Simulation summary

r²SCAN run on Y4IrAu3 (P4/mmm) finished: interband part of Im ε(ω) at a photon energy of 3 eV = 7.7, interband part of Im ε(ω) at a photon energy of 5 eV = 8.4
r²SCAN run on ScPt (Cmcm, #63) finished: interband part of Im ε(ω) at a photon energy of 3 eV = 6.3, interband part of Im ε(ω) at a photon energy of 5 eV = 15
r²SCAN run on CaRu2Sn2B (P4/mmm, #123) finished: interband part of Im ε(ω) at a photon energy of 3 eV = 15, interband part of Im ε(ω) at a photon energy of 5 eV = 9.8
r²SCAN run on V2Co2Au (P4/mbm, #127) finished: interband part of Im ε(ω) at a photon energy of 0.5 eV = 70, interband part of Im ε(ω) at a photon energy of 0.75 eV = 49, interband part of Im ε(ω) at a photon energy of 1 eV = 39, interband part of Im ε(ω) at a photon energy of 1.25 eV = 37, interband part of Im ε(ω) at a photon energy of 1.5 eV = 34, interband part of Im ε(ω) at a photon energy of 2 eV = 32